Compound; Symmetry; Theory; Result
Ta₃V₅O₂₀; P1; r2SCAN+U, of the electrons alone, at long wavelengths; "birefringence δ 0.112; refractive index 2.181"
Cu2MgSiS4; Pmn21; r2SCAN, of the electrons alone, at long wavelengths; "birefringence δ 0.081; refractive index 2.454"
CaRh₂O₄; Pnma; r2SCAN, of the electrons alone, at long wavelengths; "birefringence δ 0.180; refractive index 2.804"
CuMoO4; Cm; HSE06, on the structure from r2SCAN, of the electrons alone, at long wavelengths; "birefringence δ 0.384; refractive index 1.977"
Ca2LaRuO6; Pc; HSE06, on the structure from r2SCAN, of the electrons alone, at long wavelengths; "birefringence δ 0.047; refractive index 2.162"
Gd3InO6; Ia-3; HSE06, on the structure from r2SCAN+U, of the electrons alone, at long wavelengths; birefringence δ 0.000
TiGeF6; Cc; r2SCAN, of the electrons alone, at long wavelengths; "birefringence δ 0.065; refractive index 1.610"
ε-VO(PO4); Cc; r2SCAN, of the electrons alone, at long wavelengths; "birefringence δ 0.163; refractive index 2.061"